According to r2SCAN, Th5Pb4 (space group P63/mcm) has a volume of 30.9 Å³ per atom.

At the r2SCAN+U level, 6H-CoBa₃Sb₂O₉ shows a mean phonon frequency (Ba) of 97 cm-1, a mean phonon frequency (Co) of 197 cm-1, a mean phonon frequency (Sb) of 243 cm-1 and a mean phonon frequency (O) of 389 cm-1.

At the r2SCAN level, tetragonal NiAu₅ (space group P4/mmm) (in the unit cell of Pt₅Ni) shows a lowest optical phonon at the zone centre (negative if imaginary) of 53.38 cm⁻¹.

According to r2SCAN, NaLiZn2H6 (space group C2/c) has a volume of 11.7 Å³ per atom.

At the r2SCAN+rVV10 level, PdCoO₂(0001)/MnF₂(101) shows a shortest distance across of 2.08 Å and an interface dipole of -0.24 eV.

At the r2SCAN level, hexagonal NbCsS₂ (space group P6̄m2) shows a density of 5.316 g/cm³, a mean distance to the nearest neighbour of 2.746 Å, a lattice constant a of 3.531 Å, a lattice constant c of 8.385 Å and a mean distance from the Cs site to its 14 nearest neighbours of 3.555 Å.

At the r2SCAN+rVV10 level, the (101̄0) facet of hexagonal Ga₃NiIr₂Ti₃ (space group P6̄2m) (6.1 Å thick film) shows a work function of 4.52 eV.

At the HSE06 with spin–orbit coupling level, holes in cubic ordered ZnSe₀.₈₇₅S₀.₁₂₅ (space group F4̄3m) shows a Seebeck coefficient at 600 K (doping 1e+18 per cm³) of 600 μV/K, a Seebeck coefficient at 600 K (doping 1e+19 per cm³) of 403 μV/K, a Seebeck coefficient at 600 K (doping 1e+20 per cm³) of 217 μV/K and a Seebeck coefficient at 600 K (doping 1e+21 per cm³) of 86 μV/K.